Task: estimate the r²SCAN result for YbMo6S8 (space group R-3, rhombohedral).
Answer: local magnetic moment on Yb 0.36 μB
As measured, YbMo6S8 (R-3) has an ordered moment of 1.7 μB (Chevrel phase, for Yb, on Yb3+ ions only, about half of the Yb, Mössbauer spectroscopy).

Task: estimate the r²SCAN result for CrFe2Ni9 (space group P4/mmm, tetragonal).
Answer: local magnetic moment on Cr 2.70 μB and local magnetic moment on Fe 3.19 μB

Q: What does r²SCAN give for RhPd12Ag3 (space group P4/mmm)?
A: The local magnetic moment on Rh is 1.38 μB.

Task: estimate the r²SCAN result for MnAuZn6 (space group P4/mmm).
Answer: local magnetic moment on Mn 3.59 μB

Q: What does r²SCAN give for NiPd6Pt (space group P4/mmm, tetragonal)?
A: The local magnetic moment on Ni is 1.15 μB and the local magnetic moment on Pt is 0.32 μB.

Q: What does r²SCAN+rVV10 give for BaSr2Zn2Ga2 (space group R-3m, rhombohedral)?
A: The local magnetic moment on Ba is 0.04 μB and the local magnetic moment on Sr is 0.03 μB.

Q: What does r²SCAN+rVV10 give for C16H14Br2CuN2O4 (space group C2/c)?
A: The local magnetic moment on N is 0.04 μB and the local magnetic moment on Cu is 0.62 μB.

Task: estimate the r²SCAN result for L12 TaCo3 (space group Pm-3m, cubic).
Answer: local magnetic moment on Ta -0.29 μB and local magnetic moment on Co 0.84 μB

Q: What does r²SCAN give for Fe2PdPt3 (space group Fddd, orthorhombic)?
A: The local magnetic moment on Fe is 3.40 μB and the local magnetic moment on Pd is 0.25 μB.

Q: What does r²SCAN+rVV10 give for PtRu2(NH3)10Cl10 (space group C2/m, monoclinic)?
A: The local magnetic moment on Ru is 0.67 μB.

Task: estimate the r²SCAN result for Gd5Ge3O (space group P6_3/mcm, hexagonal).
Answer: local magnetic moment on Ge -0.17 μB and local magnetic moment on O -0.06 μB

Q: What does r²SCAN+rVV10 give for Cs2LiPa2Se6 (space group C2/m, monoclinic)?
A: The local magnetic moment on Pa is 0.48 μB.